Calculated properties

* alpha-dysprosium pyrosilicate: hybrid DFT (HSE06) (remark: 4f levels left out) calculated band gap 6.47 eV
* monoclinic CaLa3Mg (C2/m): DFT (r2SCAN) nearest neighbours (Ca–Mg) 3.40 Å, nearest neighbours (La–Mg) 3.45 Å, nearest neighbours (La–La) 3.59 Å
* moganite (silicon dioxide), N_O center: r²SCAN, against HSE06's band edges defect's donor level, below the conduction-band bottom 6.45 eV, defect's deepest level, from the nearer band edge 3.73 eV, defect's acceptor level, above the valence-band top 3.73 eV, defect's classical barrier to capture 1.56 eV, peak energy of the acceptor's emission 2.79 eV
* cubic Ba2PtTiO6 (Fm-3m), (2 1 0) facet: r²SCAN+U surface energy 1.32 J/m²
* Ca4SnGeTe6 (C2/m): DD-r²SCANH calculated band gap 1.56 eV
* Ba2Ag4Ga3Al (C222), Cd substituting for Ag (site 1 of 3), 1 in 12: DFT-PBEsol lattice constant a 6.387 Å, lattice constant b 6.516 Å, lattice constant c 10.89 Å, mean distance from the doped site to its 4 nearest neighbours 2.723 Å, change in volume per atom 0.449 %
* monoclinic LiPaTa2O8 (C2/m): DFT (r2SCAN) mean Bader basin volume (Li) 3.3 Å³, mean Bader basin volume (Pa) 15.5 Å³, mean Bader basin volume (Ta) 9.2 Å³, mean Bader basin volume (O) 14.4 Å³
* tetragonal SrCr2O7 (strontium dichromate) (P42/nmc): r²SCAN shifted to the HSE06 gap refractive index at long wavelengths 2.05, electronic permittivity 4.21, refractive index at 589 nm 2.14, birefringence at long wavelengths 0.027, birefringence at 589 nm 0.043, Abbe number 16